TaFe (Pm-3m) / DFT (LDA) / unit-cell volume 26.95 Å³ / number of formula units Z 1
Ti10GeSb6 (P-31m) / DFT-r2SCAN / unit-cell volume 311.8 Å³ / number of atoms in the cell 17 / volume per atom 18.34 Å³
TiBr4 (titanium(IV) bromide) (C2/c) / DFT (LDA) / unit-cell volume (Z = 4) 537.1 Å³ / volume per atom 26.86 Å³
Cs2SrOsO6 (Fm-3m) / r2SCAN+D3(BJ) / unit-cell volume (40 atoms) 667.2 Å³ / volume per atom 16.68 Å³
Sn6SiO8 (F-43m) / MACE-MPA-0 (machine-learned potential) / unit-cell volume (60 atoms) 1141 Å³
Cs2Pd3Se4 (R-3m) / DFT-r2SCAN / unit-cell volume (hexagonal axes) 838.4 Å³ / number of atoms in the cell 27
BPS4 (boron thiophosphate) (P2_1) / r2SCAN+rVV10 / unit-cell volume 241.3 Å³ / number of atoms in the cell 12 / volume per atom 20.11 Å³
Ta4Co2N (Fd-3m) / DFT-r2SCAN / unit-cell volume 1541 Å³ / number of formula units Z 16
MnZnSe2 (P-6m2) / MACE-MPA-0 (machine-learned potential) / unit-cell volume 94.82 Å³ / number of formula units Z 1 / volume per atom 23.70 Å³
ThAu (Cmcm) / DFT-PBEsol / unit-cell volume (Z = 4) 200.9 Å³ / volume per atom 25.11 Å³
Y3PdAg2 (P-3m1) / DFT-PBEsol / unit-cell volume 133.3 Å³ / number of formula units Z 1
SnGe8C3 (Pmm2) / GFN1-xTB (tight binding) / unit-cell volume (Z = 1) 224.9 Å³
ZnIn2SnO6 (P-6m2) / r2SCAN+D3(BJ)-ATM / unit-cell volume 126.0 Å³ / number of atoms in the cell 10
Ga3NPSb (P3m1) / DFT-PBEsol / unit-cell volume 117.3 Å³ / number of formula units Z 1 / volume per atom 19.55 Å³
Y2ScInN4 (P4/mmm) / DFT-PBEsol / unit-cell volume 105.6 Å³ / number of formula units Z 1
LaYSb2O8 (I-4) / DFT-r2SCAN / unit-cell volume (Z = 2) 323.3 Å³
Sc4ZrSb5 (Immm) / r2SCAN+rVV10 / unit-cell volume 499.4 Å³ / number of formula units Z 2 / volume per atom 24.97 Å³
Na3BP2 (P2_1/c) / DFT-r2SCAN / unit-cell volume 547.4 Å³ / number of atoms in the cell 24 / volume per atom 22.81 Å³
GaAl6P2As5 (R3m) / DFT-r2SCAN / unit-cell volume (hexagonal axes, Z = 3) 931.0 Å³ / volume per atom 22.17 Å³
Co2RhSb3 (Pmn2_1) / r2SCAN+rVV10 / unit-cell volume (60 atoms) 1138 Å³ / volume per atom 18.97 Å³
NiAs-type magnesium selenide / optB88-vdW / unit-cell volume (Z = 2) 85.69 Å³
Li2NpO4 (Imma) / DFT-r2SCAN / unit-cell volume (Z = 4) 334.0 Å³ / volume per atom 11.93 Å³
ordered Al0.75Ga0.25Sb0.25As0.75 (R3m) / DFT-PBEsol / unit-cell volume (hexagonal axes) 584.8 Å³ / number of atoms in the cell 24 / volume per atom 24.37 Å³
GaB3As2BiSb (Cm) / DFT-HSE06 / unit-cell volume (16 atoms) 299.7 Å³ / volume per atom 18.73 Å³
In5Al2As5P2 (R3m) / DFT (LDA) / unit-cell volume (hexagonal axes, 42 atoms) 1062 Å³
CaMgGa2Al2 (P-3m1) / DFT-r2SCAN / unit-cell volume (6 atoms) 119.8 Å³
LiOH (anhydrous lithium hydroxide) (P4/nmm) / DFT-HSE06 / unit-cell volume (6 atoms) 56.52 Å³
Ba2Zn2SiGa (P-6m2) / PBEsol+D3 / unit-cell volume 156.7 Å³ / number of atoms in the cell 6 / volume per atom 26.12 Å³
ZrPtGeSi (Pmn2_1) / HSE12s / unit-cell volume (Z = 2) 133.8 Å³
In2NbS2 (P-6m2) / r2SCAN+rVV10 / unit-cell volume 108.8 Å³ / number of formula units Z 1
Nd2SbO2 (I4/mmm) / DFT-r2SCAN / unit-cell volume 218.6 Å³ / number of atoms in the cell 10 / volume per atom 21.86 Å³
LiY12Co6 (Im-3) / DFT-r2SCAN / unit-cell volume 936.3 Å³ / number of formula units Z 2